DFT results

| Formula | Space group | Method | Result |
|---|---|---|---|
| Na3MoO3F3 | R3 | GGA-PBE | cell volume V (hexagonal axes, 30 atoms) 417.3 Å³ |
| NaAcTi2O6 | R3 | rev-vdW-DF2 | cell volume V (hexagonal axes) 358.8 Å³; number of formula units Z 3 |